DFT results

crystal  space group  system  method  remark  result
Y₈CAs₃Se₄  R3̄m  -  r²SCAN  metallic, and in good metals electrons carry most of the heat  bulk/shear modulus ratio 1.49; longitudinal wave velocity 5.36 km s⁻¹; speed of sound (transverse waves) 3.19 km s⁻¹; average sound speed v_avg 3.54 km s⁻¹; θD 368 K; minimum lattice thermal conductivity 0.80 W/(m·K)
HfCrAl intermetallic  Imma  -  r²SCAN  -  ρλ along the worst axis 22.9 ×10⁻¹⁶ Ω m²
AgAuIn₄ intermetallic  P6̄m2  superlattice, 3/3 stacking  PBEsol  -  volume 22.1 Å^3/atom
Zn₀.₃₇₅Cd₀.₆₂₅S₀.₅₆₂₅Se₀.₄₃₇₅/AlAs interface on a (110) GaAs substrate  -  -  HSE06+SOC  -  Ev(Zn₀.₃₇₅Cd₀.₆₂₅S₀.₅₆₂₅Se₀.₄₃₇₅) - Ev(AlAs) -0.675 eV; computed bandgap of Zn₀.₃₇₅Cd₀.₆₂₅S₀.₅₆₂₅Se₀.₄₃₇₅ 1.975 eV; computed bandgap of AlAs 1.969 eV
scandium zirconium nitride ScZr₂N₃  P3̄m1  -  HSE06  -  K0 253 GPa
calcium cobalt fluoride CaCoF₆  R3̄  -  r2SCAN+U and HSE06  -  highest LO frequency of the IR-active modes 706 cm-1
Cr6C3N  C2/m  -  r²SCAN  -  largest local spin moment inside an integration sphere 1.91 μ_B
cesium thallium zirconium selenide CsTlZrSe₃  P2₁/c  temperature: 300  Boltzmann equation in PET-MAD, on a structure that the potential relaxed and DFT didn't  -  MLIP-BTE fraction of phonon thermal conductivity arising from intermode tunneling at room temperature 32.13 %; four-phonon scattering fraction for heat-carrying phonons at room temperature (BTE, MLIP) 12.9 %; MLIP-BTE mean free path Λ50 at 50% thermal conductivity accumulation at room temperature 3.0 nm; κph(300 K) along a from Boltzmann transport with a machine-learned force field 0.29 W/(m·K); lattice thermal conductivity κb at room temperature from BTE calculations with an ML potential 0.20 W/(m·K); c-axis lattice thermal conductivity at room temperature from the Boltzmann transport equation with a machine-learned potential 0.98 W/(m·K)
magnesium zinc chromium nitride Mg₂ZnCrN₄  I4̄2m  -  r2SCAN+rVV10  -  volume 11.6 Å^3/atom
ordered Hf₀.₅Ti₀.₅O₂  I4₁/a  Ti-site Nb (NbTi)  HSE06  -  ε(+1/0) − Ev 3.89 eV; Ec − ε(+1/0) 1.07 eV
ScNi₄Al₈ intermetallic  I4/mmm  -  r²SCAN  -  interband contribution to ε2 at 0.5 eV 66; interband contribution to ε2 at 0.75 eV 48; interband contribution to ε2 at 1 eV 40; interband contribution to ε2 at 1.25 eV 32; interband contribution to ε2 at 1.5 eV 23; interband contribution to ε2 at 2 eV 17
BiP₂O₇  P2₁  -  r²SCAN  -  computed energy band gap 0.00 eV
MgAgSn₂ intermetallic  P4/mmm  -  r²SCAN  -  principal component of the electric field gradient at the tin site 7.93 ×10²¹ V/m²; EFG asymmetry parameter η at the Sn site 0.40
Co₃GaAl₂In intermetallic  C2/m  -4.5% biaxial (001) strain at constant perpendicular cell length  PBEsol  doubtful  elastic strain energy 76.62 meV per atom
Mg8Ga2Al  Immm  -  r²SCAN  -  Ga 4s PDOS per atom integrated over occupied states 1.7; occupied Ga 4s band centre relative to EF -6.54 eV; Ga 4p PDOS per atom integrated over occupied states 3.9; occupied Ga 4p band centre relative to EF -2.59 eV; Al 3p PDOS per atom integrated over occupied states 3.8; occupied Al 3p band centre relative to EF -2.54 eV
Zr₆MnCu intermetallic  I4/mmm  -  r²SCAN  -  E_f 0.01 eV per atom
CaYIn intermetallic  P3m1  -  r²SCAN  -  modulus of rigidity 30.6 GPa; E 74.4 GPa; Poisson's coefficient ν 0.22; density 4.57 g/cm^3; bulk modulus −V(∂P/∂V) 43.3 GPa; universal elastic anisotropy index 0.18
C₁₆H₁₅N₃O₃S  P1̄  -  r2SCAN+rVV10  -  hull distance 281 meV per atom; atomisation energy per atom 4.96 eV per atom; density 1.55 g/cm^3
Tl3GeF7  Cm  -  r2SCAN+rVV10  -  electron effective mass along the a axis 0.66 m_e; me*[010] 0.68 m_e; effective mass of electrons along the ab-plane normal 2.8 m_e
Hf₂NbSn intermetallic  P4/mmm  -  r²SCAN  -  absorption cross section per unit volume of a small sphere in water from 400 to 700 nm 12 μm²/μm³; absorption cross section per unit volume of a small sphere in water from 700 to 1350 nm 5.0 μm²/μm³
stannite-type copper zinc germanium sulfide  -  Cu-site Si (SiCu), sublattice concentration 1/10  HSE06  doubtful: it includes the strain energy of another functional's geometry  energy of substitution 4.00 eV
F-43m AlAs(110) on P-4m2 AlInP2(100) [zincblende (110)], fit 2  -  -  r2SCAN+rVV10  not checked against measurements  Ev(AlAs) - Ev(AlInP₂) 0.11 eV; Ec(AlAs) - Ec(AlInP₂) -0.02 eV
CuTiF₆ (copper(II) hexafluorotitanate)  I4/mmm  -  r2SCAN+U  -  hull distance 13 meV per atom; density 3.22 g/cm^3
Sr₃Pd₈Au intermetallic  C2/m  neutral Sr antisite on the Pd site (SrPd) (7-fold site), 36-atom supercell  PBEsol  -  DOS near EF (about ±0.4 eV) 0.539 states/eV per atom
scandium hafnium cadmium carbide Sc₂HfCdC  P4/mmm  -  LDA  -  volume 17.5 Å^3/atom
HfZrCo₂Zn intermetallic  Imm2  -  r²SCAN  metallic, and in good metals electrons carry most of the heat  bulk/shear modulus ratio 2.77; longitudinal wave velocity 4.77 km s⁻¹; speed of sound (transverse waves) 2.36 km s⁻¹; average sound speed v_avg 2.65 km s⁻¹; θD 315 K; minimum lattice thermal conductivity 0.84 W/(m·K)
Mn₅ON₄  Immm  -  r²SCAN  -  magnetic moment 0.00 Bohr magnetons per atom
Ti₂Pd₂Co₂ZnAl  P4̄m2  -  r²SCAN  -  density 8.046 g/cm^3; ⟨dNN⟩ 2.600 Å; cell length a 3.955 Å; c 6.845 Å; average of the 8 shortest interatomic distances from the Pd site 2.615 Å
RbNbO(P₂O₇)  P2₁/c  -  r²SCAN  -  stiffness coefficient c11 81.7 GPa; stiffness coefficient c12 10.1 GPa; stiffness coefficient c13 14.7 GPa; stiffness coefficient c22 78.5 GPa; stiffness coefficient c23 25.3 GPa; stiffness coefficient c33 52.9 GPa
K₂SiAs₂  Ibam  electron carriers  HSE06+SOC  -  thermopower at room temperature for a doping level of 1e+18 cm⁻³ -536 uV/K; thermopower at room temperature for a doping level of 1e+19 cm⁻³ -340 uV/K; thermopower at room temperature for a doping level of 1e+20 cm⁻³ -158 uV/K; thermopower at room temperature for a doping level of 1e+21 cm⁻³ -52 uV/K
zirconium niobium tantalum germanide ZrNbTa₂Ge₂  P4mm  -  LDA  -  DOS near EF (about ±0.2 eV) 0.426 states/eV per atom
ordered In₀.₅Ga₀.₅F₂  C2/c  -  r²SCAN  -  effective mass of electrons 0.69 m_e